Computed values

With r²SCAN, we obtain for ZnPt2Y6 (space group Immm) a density of states at the Fermi level of 0.94 per eV per atom.
With GFN1-xTB (tight binding), we obtain for C7Si5 (space group Pm) (remark: without LO-TO splitting) an ω_max(Γ) of 1045 cm-1.
With r²SCAN, we obtain for HgCd4SSe4 (space group Imm2) a directionally averaged hole effective mass (harmonic mean) of 0.243 m0.
With r²SCAN, we obtain for GaInAg2O4 (space group P-3m1) a principal EFG component Vzz at the Ag site of -18.6 ×10²¹ V/m², an Ag quadrupolar asymmetry parameter ηQ of 0.00, a principal EFG component Vzz at the In site of 2.94 ×10²¹ V/m², an In quadrupolar asymmetry parameter ηQ of 0.00, an abs(CQ) for In of 54.8 MHz and an In NQR frequency ν_NQR (highest line) of 9.13 MHz.
With SevenNet-0+D3(BJ) (machine-learned potential), we obtain for CH4N2O (space group P4/nmm) a volume per atom of 9.1 Å³ per atom.
With r²SCAN, we obtain for Ce2NbWN6 (space group P21/c) an unscreened free-electron (Drude) plasma energy of 2.23 eV, a minimum unscreened plasma energy over polarizations of 2.08 eV, a lowest plasmon energy of 13.94 eV, a solar absorptivity of the opaque material of 59 %, a T_vis of a 10 nm film of 30 % and a spectral width of the hyperbolic regime of 0.00 eV.
Calculations on La4P3Cl (space group Cmmm) with r²SCAN+rVV10 yield a ρλ figure of merit along the worst transport axis of 25.6 ×10⁻¹⁶ Ω m².
Calculations on Co5O8 (space group C2) with HSE06 yield a calculated band gap of 1.98 eV.
Calculations on Mo3Nb2Hf (space group P4/mmm) with r²SCAN yield a volumetric mass density of 10.52 g/cm³, a mean nearest-neighbour (NN) spacing of 2.789 Å, a unit cell dimension a of 3.235 Å, a unit cell dimension c of 9.837 Å and a Hf-site bond length averaged over the 8 nearest neighbours of 2.878 Å.
Calculations on Pd2Rh5Sc3P2 (space group I4/mmm) with r²SCAN yield a density of states at the Fermi level of 0.52 per eV per atom.
Calculations on the (110) surface plane of Ru5Nb3B2 (space group P4/mbm) (terminated by B over NbRu2 and, on the other side, terminated by 2 Ru over Nb2Ru2B2) with r²SCAN yield a mean specific surface energy of 3.04 J m-2 and an isotropic part of the mean tensile surface stress of 1.9 N/m.
With r²SCAN+U, we obtain for MgCoF4 (space group I-42m) a formation energy relative to the convex hull of 81 meV/atom and a volumetric mass density of 4.12 g/cm³.
With r²SCAN+rVV10, we obtain for Au3CsS2 (space group P-3m1) an electron eff. mass (ab plane) of 0.35 m0 and an electron effective mass along c of 0.43 m0.
Calculations on Al2Cu3RhNb2 (space group P3m1) with r²SCAN yield an E_f of -0.27 eV/atom.
With r²SCAN, we obtain for Cr3NbC2N2 (space group C2/m) a volumetric mass density of 6.980 g/cm³, a mean nearest-neighbour (NN) spacing of 2.040 Å, a unit cell dimension a of 11.62 Å, a lattice parameter b of 2.796 Å, a unit cell dimension c of 4.829 Å and a β (conventional cell) of 114.1 degrees.
With PBEsol, we obtain for Ti2W2GeSi (space group P4mm) (remark: doubtful: the cell is unstable against strain in DFT) a second-order elastic constant C11 of 198.1 GPa, a second-order elastic constant C12 of 274.4 GPa, a second-order elastic constant C13 of 100.9 GPa, a second-order elastic constant C33 of 377.5 GPa and a second-order elastic constant C44 of 53.26 GPa.
Calculations on an O-site vacancy in PtLa2SrO5 (space group P4/mbm) (site 2b at 0 0 0.5) with r²SCAN with HSE06 band edges (remark: further charges may be stable; The perfect crystal gains by a distortion that a defect or a carrier set off in another calculation, so it is probably unstable at 0 K, and these numbers are for the undistorted form) yield a (2+/0) transition level above the valence band of 1.52 eV and a (2+/0) transition level below the conduction band of 2.31 eV.
With r²SCAN, we obtain for PdSnB2O6 (space group P-1) a formation energy relative to the convex hull of 86 meV/atom, an atomisation energy per atom of 5.55 eV/atom, a volumetric mass density of 5.41 g/cm³ and an E_form (SOC) of -1.869 eV/atom.
Calculations on the (110) surface plane of GaOs (space group Pm-3m) with r²SCAN yield a work function of 5.09 eV.
With r²SCAN+rVV10 and HSE06, we obtain for FeBiBa2S5 (space group Pnma) an ωLO,max of 403 cm-1.
With r²SCAN with spin–orbit coupling, we obtain for CrHfSi (space group Pnma) a hafnium orbital moment m_orb for S ∥ a of -0.009 μ_B, a chromium orbital moment m_orb for S ∥ a of -0.031 μ_B and a Cr orbital moment for magnetization along the c axis of -0.029 μ_B.
With r²SCAN, we obtain for RuNdSi2 (space group P2_1/m) a ρλ figure of merit along the worst transport axis of 27.7 ×10⁻¹⁶ Ω m².
With r²SCAN, we obtain for CaYNi2As2 (space group P-3m1) a principal EFG component Vzz at the Ca site of -0.83 ×10²¹ V/m², a Ca quadrupolar asymmetry parameter ηQ of 0.00, an abs(CQ) for Ca of 0.818 MHz, a Ca NQR frequency ν_NQR (highest line) of 0.175 MHz, a principal EFG component Vzz at the Y site of -1.29 ×10²¹ V/m² and an Y quadrupolar asymmetry parameter ηQ of 0.00.
Calculations on Pb4Se3Te (space group C2/m) with LDA yield a volume per atom of 28.2 Å³ per atom.
With PBEsol, we obtain for the (001) surface plane of TiU (space group Pmma) a surface energy σ of 2.38 J m-2.
Calculations on Sn2PdCa (space group Cmcm) with r²SCAN yield an unscreened free-electron (Drude) plasma energy of 4.77 eV, a minimum unscreened plasma energy over polarizations of 4.50 eV, a lowest plasmon energy of 13.20 eV, a solar absorptivity of the opaque material of 44 %, a T_vis of a 10 nm film of 26 % and a spectral width of the hyperbolic regime of 0.00 eV.
Calculations on CaRh2Si2 (space group I4/mmm) with HSE06 with spin–orbit coupling yield a Seebeck coefficient at zero doping and 300 K with 1/τ(E) ∝ DOS(E) of 2 uV/K, a Seebeck coefficient at zero doping and 600 K with 1/τ(E) ∝ DOS(E) of 4 uV/K and a Seebeck coefficient at zero doping and 900 K with 1/τ(E) ∝ DOS(E) of 6 uV/K.
Calculations on Sr6TeSe3S2 (space group C2/m) with r²SCAN+rVV10 yield a mh* along b of 0.30 m0, an effective hole mass along a direction tilted 2° from the c axis of 0.91 m0 and a mh at 2° to the (100) plane normal of 2.5 m0.
With r²SCAN, we obtain for CoMn3As4 (space group P2/m) an E_f of -0.36 eV/atom.
With r²SCAN, we obtain for OsNa5O6 (space group C2/m) an electron effective mass for density of states calculations of 6.1 m0, an effective conduction band density of states (300 K) of 3.8e+20 cm⁻³, a ΔE to next CB (same spin) of 0.02 eV, a mh of 6.1 m0, a hole density-of-states effective mass of 9.8 m0 and an effective density of states for holes at T = 300 K of 7.8e+20 cm⁻³.
Calculations on rock salt NdSe with phonons alone in r²SCAN, at 300 K yield an electron mean free path λ at 300 K (r2SCAN) of 3.8 nm.
With r²SCAN+rVV10, we obtain for GaBr (space group C2/m) a calculated minimum vertical gap between the valence and conduction bands of 0.97 eV.